Computed values

Formula	Space group	Case	Method	Remark	Result
Rb2MnV2O7 (rubidium manganese vanadium oxide)	C2/m, monoclinic	-	r2SCAN+U	the magnetic order is undecided	magnetic moment per atom 0.4 Bohr magnetons per atom
PbAl2Te4 (lead aluminum telluride)	I422, tetragonal	-	HSE06 hybrid DFT	-	calculated Eg^dir 1.56 eV
monoclinic YNa3Cl6	P21/c, monoclinic	-	HSE06 hybrid DFT	-	calculated Eg^dir 6.67 eV
Sr2In	I4/mmm	no spin	r2SCAN meta-GGA	-	formation energy from the elements -0.4 eV atom⁻¹